We ran DFT-PBE on rhombohedral ScHfH4 in R-3m and found that its unit cell volume (hexagonal axes) is 156.4 Å³ and its number of formula units Z is 3. When cubic B4AsP3 in P-43m is calculated with GFN1-xTB (tight binding), the unit cell volume is 98.04 Å³, the number of formula units Z is 1 and the volume per atom is 12.26 Å³. When monoclinic Au3Pd3Sn2 in Pm is calculated with PET-OMat-S (machine-learned potential), the unit cell volume is 144.4 Å³ and the number of formula units Z is 1. When monoclinic Ag7Ni3 in C2/m is calculated with DFT-r2SCAN, the unit cell volume (20 atoms) is 305.2 Å³. When monoclinic FePdOCl3 in C2/m is calculated with r²SCAN+U+rVV10, the unit cell volume is 480.2 Å³, the number of formula units Z is 4 and the volume per atom is 20.01 Å³. We ran DFT-r2SCAN on Pd8Ge2As in C2/m and found that its unit cell volume is 334.6 Å³ and its number of formula units Z is 2. When monoclinic BaAgAuSnSe4 in C2 is calculated with r²SCAN+rVV10, the unit cell volume is 453.9 Å³, the number of atoms in the cell is 16 and the volume per atom is 28.37 Å³. We ran r²SCAN+U on monoclinic La2MgNiO6 in C2/m and found that its unit cell volume (Z = 2) is 228.0 Å³. We ran PBEsol+D3 on orthorhombic LiS2O2Cl in Imm2 and found that its unit cell volume (Z = 2) is 237.0 Å³. We ran MACE-MPA-0+D3(BJ) (machine-learned potential) on tetragonal NaBiZr2O6 in P4/mmm and found that its unit cell volume is 142.1 Å³ and its number of formula units Z is 1. We ran DFT-PBEsol on trigonal ScAgNiGa in P-3m1 and found that its unit cell volume is 128.7 Å³, its number of formula units Z is 2 and its volume per atom is 16.08 Å³. We ran DFT-r2SCAN on MnBrF in Pmmn and found that its unit cell volume is 128.3 Å³ and its number of atoms in the cell is 6. We ran DFT-PBE on monoclinic Pd2HgAg in C2/m and found that its unit cell volume is 138.1 Å³, its number of formula units Z is 2 and its volume per atom is 17.26 Å³. We ran PET-OMat-S (machine-learned potential) on orthorhombic Ru2NiSn3 in Cmmm and found that its unit cell volume (Z = 2) is 229.9 Å³ and its volume per atom is 19.16 Å³. We ran DFT-r2SCAN on rhombohedral Hf2AlN in R-3m and found that its unit cell volume (hexagonal axes, Z = 3) is 188.4 Å³ and its volume per atom is 15.70 Å³. When orthorhombic Ca3Sn2O7 in Cmcm is calculated with DFT-PBEsol, the unit cell volume (48 atoms) is 630.8 Å³ and the volume per atom is 13.14 Å³. We ran DFT-PBEsol on orthorhombic LaMgNi2 in Pmma and found that its unit cell volume (Z = 2) is 151.1 Å³. When orthorhombic Ga4As2O9 in Pmna is calculated with DFT-r2SCAN, the unit cell volume is 726.0 Å³ and the number of formula units Z is 4. We ran HSE06+D3 on tetragonal lithium hydroxide in P4/nmm and found that its unit cell volume is 49.02 Å³ and its number of formula units Z is 2. When hexagonal La5Ga3 in P63/mcm is calculated with DFT-r2SCAN, the unit cell volume (16 atoms) is 500.4 Å³ and the volume per atom is 31.28 Å³. When orthorhombic CoPdZrSi2 in F222 is calculated with DFT-HSE06, the unit cell volume (Z = 12) is 861.1 Å³. When CdI2-type nickel dioxide is calculated with DFT (LDA) (remark: doubtful: it relaxed to a cell whose proportions differ from the given one's by over 8%), the unit cell volume is 27.81 Å³ and the number of formula units Z is 1. When rhombohedral TlGaSeTe in R3m is calculated with PBE+D3(BJ), the unit cell volume (hexagonal axes, 12 atoms) is 355.6 Å³. We ran DFT-r2SCAN on LaZn3Ge in Cmcm and found that its unit cell volume (20 atoms) is 384.0 Å³ and its volume per atom is 19.20 Å³. We ran DFT-PBEsol on orthorhombic Sc2ZrAs2S2 in Pmmm and found that its unit cell volume is 144.7 Å³ and its number of formula units Z is 1. We ran DFT-PBEsol on K2Li8TaNbO10 in P1 and found that its unit cell volume is 237.6 Å³ and its number of atoms in the cell is 22. We ran DFT (LDA) on rhombohedral zinc orthovanadate in R-3m and found that its unit cell volume (hexagonal axes, 39 atoms) is 414.9 Å³. We ran DFT-r2SCAN on Sc5MnCu4 in P4/mmm and found that its unit cell volume is 173.7 Å³, its number of formula units Z is 1 and its volume per atom is 17.37 Å³. We ran DFT-r2SCAN on hexagonal MnFeAs in P-62m and found that its unit cell volume is 127.4 Å³ and its number of formula units Z is 3. When fcc argon is calculated with rVV10, the unit cell volume (4 atoms) is 138.5 Å³. We ran DFT-r2SCAN on orthorhombic Ca11Au4Sn9 in Cmmm and found that its unit cell volume (48 atoms) is 1264 Å³. When cubic CdLa3O in Pm-3m is calculated with HSE12s, the unit cell volume is 132.5 Å³, the number of atoms in the cell is 5 and the volume per atom is 26.49 Å³.